First-principles data

tetragonal thallium monoselenide [I4/mcm] by r2SCAN+SOC (remark: The undoped crystal's own electrons and holes change the coefficient by 10 μV/K or more up to 10¹⁸ per cm³ at 300 K, up to 10¹⁹ at 600 K and up to 10²⁰ at 900 K, and the second set's often at heavier doping and lower temperature too. Those values, of which some even have their sign reversed, hang on the gap, and on giving electrons and holes the same relaxation time. r2SCAN usually makes a gap too narrow. HSE06 gives these bands a gap of 0.44 eV) -> undoped conductivity σ divided by scattering time τ at 300 K 0.14 ×10¹⁸ per Ω m s, undoped conductivity σ divided by scattering time τ at 600 K 1.3 ×10¹⁸ per Ω m s, undoped conductivity σ divided by scattering time τ at 900 K 3.4 ×10¹⁸ per Ω m s
TmCuPb [P63mc] by HSE06 hybrid DFT -> a-axis electrical conductivity per relaxation time σ/τ of the undoped material at 300 K 150 ×10¹⁸ per Ω m s, a-axis electrical conductivity per relaxation time σ/τ of the undoped material at 600 K 150 ×10¹⁸ per Ω m s, a-axis electrical conductivity per relaxation time σ/τ of the undoped material at 900 K 150 ×10¹⁸ per Ω m s, conductivity-to-relaxation-time ratio (undoped, c direction, 300 K) 54 ×10¹⁸ per Ω m s, conductivity-to-relaxation-time ratio (undoped, c direction, 600 K) 55 ×10¹⁸ per Ω m s, conductivity-to-relaxation-time ratio (undoped, c direction, 900 K) 56 ×10¹⁸ per Ω m s